Simulation summary

[DFT (r2SCAN)] rhombohedral SrCaAu4Zn2 (R-3m, No. 166): abs(C_Q) for Ca = 1.40 MHz, highest pure quadrupole resonance frequency of calcium = 0.300 MHz, zinc electric field gradient (V_zz) = 6.81 ×10²¹ V/m², η_Q(Zn) = 0.00, abs(C_Q) for Zn = 20.1 MHz, highest pure quadrupole resonance frequency of zinc = 6.02 MHz
[DFT (r2SCAN)] hexagonal Sc3Zr3RhTe2 (P-62m, No. 189): abs(C_Q) for Zr = 24.6 MHz, highest pure quadrupole resonance frequency of zirconium = 7.15 MHz, rhodium electric field gradient (V_zz) = 17.5 ×10²¹ V/m², η_Q(Rh) = 0.00, tellurium electric field gradient (V_zz) = -10.4 ×10²¹ V/m², η_Q(Te) = 0.00
[r²SCAN+U] trigonal CrTiTaO6 (P-31c, No. 163): abs(C_Q) for Ti = 9.76 MHz, highest pure quadrupole resonance frequency of titanium = 2.09 MHz, tantalum electric field gradient (V_zz) = 16.1 ×10²¹ V/m², η_Q(Ta) = 0.00, abs(C_Q) for Ta = 1238 MHz, highest pure quadrupole resonance frequency of tantalum = 265 MHz
[DFT (r2SCAN)] La2Co9Al (Cmmm): abs(C_Q) for Al = 7.84 MHz, highest pure quadrupole resonance frequency of aluminum = 2.32 MHz
[DFT (r2SCAN)] monoclinic Ni2VSe4 (C2/m, No. 12): abs(C_Q) for V = 5.20 MHz, highest pure quadrupole resonance frequency of vanadium = 1.08 MHz
[r²SCAN+rVV10] rhombohedral BiInSe2 (R3m, No. 160): abs(C_Q) for In = 65.7 MHz, highest pure quadrupole resonance frequency of indium = 10.9 MHz
[r²SCAN+rVV10] triclinic C13H10FNO (P-1, No. 2): abs(C_Q) for N = 3.64 MHz, highest pure quadrupole resonance frequency of nitrogen = 2.97 MHz, fluorine electric field gradient (V_zz) = 27.2 ×10²¹ V/m², η_Q(F) = 0.15
[r²SCAN+rVV10] triclinic C11H5F4NO (P-1, No. 2): abs(C_Q) for N = 2.95 MHz, highest pure quadrupole resonance frequency of nitrogen = 2.46 MHz
[DFT (r2SCAN)] NiPdPtAl (Pmmm): abs(C_Q) for Pd = 110 MHz, highest pure quadrupole resonance frequency of palladium = 31.2 MHz, aluminum electric field gradient (V_zz) = 0.43 ×10²¹ V/m², abs(C_Q) for Al = 1.53 MHz, highest pure quadrupole resonance frequency of aluminum = 0.453 MHz
[DFT (r2SCAN)] SrNdCuS3 (Pnma): abs(C_Q) for Cu = 4.67 MHz, highest pure quadrupole resonance frequency of copper = 2.36 MHz
[DFT (r2SCAN)] orthorhombic La2Ni2Ga (Immm, No. 71): abs(C_Q) for Ni = 25.3 MHz, highest pure quadrupole resonance frequency of nickel = 12.7 MHz, gallium electric field gradient (V_zz) = 3.09 ×10²¹ V/m², η_Q(Ga) = 0.87, abs(C_Q) for Ga = 12.8 MHz, highest pure quadrupole resonance frequency of gallium = 7.16 MHz
[r²SCAN+rVV10] tetragonal Sr2ZnO2Br2 (I4/mmm, No. 139): abs(C_Q) for Zn = 42.8 MHz, highest pure quadrupole resonance frequency of zinc = 12.8 MHz, oxygen electric field gradient (V_zz) = 5.95 ×10²¹ V/m², η_Q(O) = 0.47, abs(C_Q) for O = 3.68 MHz, highest pure quadrupole resonance frequency of oxygen = 1.06 MHz
[DFT (r2SCAN)] monoclinic MgHf2Zr2 (C2/c, No. 15): abs(C_Q) for Hf = 808 MHz, highest pure quadrupole resonance frequency of hafnium = 155 MHz, zirconium electric field gradient (V_zz) = 3.32 ×10²¹ V/m², η_Q(Zr) = 0.94, abs(C_Q) for Zr = 14.1 MHz, highest pure quadrupole resonance frequency of zirconium = 3.78 MHz
[DFT (r2SCAN)] langasite-type Ca3Al3TaSi2O14: abs(C_Q) for Al = 6.77 MHz, highest pure quadrupole resonance frequency of aluminum = 2.03 MHz, tantalum electric field gradient (V_zz) = -13.2 ×10²¹ V/m², η_Q(Ta) = 0.00, abs(C_Q) for Ta = 1012 MHz, highest pure quadrupole resonance frequency of tantalum = 217 MHz
[r²SCAN+rVV10] tetragonal Cs2OsI2Cl4 (I4/mmm, No. 139): abs(C_Q) for I = 967 MHz, highest pure quadrupole resonance frequency of iodine = 284 MHz, chlorine electric field gradient (V_zz) = 17.3 ×10²¹ V/m², abs(C_Q) for Cl = 34.2 MHz, highest pure quadrupole resonance frequency of chlorine = 17.7 MHz
[DFT (r2SCAN)] orthorhombic LiBaLuO3 (Cmcm, No. 63): abs(C_Q) for Ba = 58.6 MHz, highest pure quadrupole resonance frequency of barium = 29.7 MHz, lutetium electric field gradient (V_zz) = 14.5 ×10²¹ V/m², η_Q(Lu) = 0.17, abs(C_Q) for Lu = 1224 MHz, highest pure quadrupole resonance frequency of lutetium = 261 MHz